[PBEsol+DMFT at 600 K with a fixed double counting] trigonal Fe3Ga2Te6 (#164), double counting: fixed, bands: pbesol, kelvin: 600: magnetic-ion share of the DMFT DOS at the gap edge where that share is smaller (0 if gapless or if a wide band sets the gap) = 0.00 %, DMFT average long-lived local moment per Fe atom = 2.88 Bohr magnetons
[PBEsol+DMFT at 600 K with U = 3 eV and a fixed double counting] chromium aluminum carbide MAX phase (#194), u: 3.0, double counting: fixed, bands: pbesol, kelvin: 600: magnetic-ion share of the DMFT DOS at the gap edge where that share is smaller (0 if gapless or if a wide band sets the gap) = 0.00 %
[r²SCAN+DMFT at 600 K with a fixed double counting] Ti3FeAs2 (P-4m2): magnetic-ion share of the DMFT DOS at the gap edge where that share is smaller (0 if gapless or if a wide band sets the gap) = 0.00 %
[r²SCAN+DMFT at 600 K with a fixed double counting] tetragonal Mn2ZnGa (#123): magnetic-ion share of the DMFT DOS at the gap edge where that share is smaller (0 if gapless or if a wide band sets the gap) = 0.00 %, DMFT average long-lived local moment per Mn atom = 2.99 Bohr magnetons
[PBEsol+DMFT at 600 K with a fixed double counting] cubic TiV2O4 (#227), double counting: fixed, bands: pbesol, kelvin: 600: magnetic-ion share of the DMFT DOS at the gap edge where that share is smaller (0 if gapless or if a wide band sets the gap) = 12 %
[r²SCAN+DMFT at 600 K with J = 0.2 eV] layered perovskite Sr2MoO4 (#139), j: 0.2, double counting: following, kelvin: 600: magnetic-ion share of the DMFT DOS at the gap edge where that share is smaller (0 if gapless or if a wide band sets the gap) = 0.00 %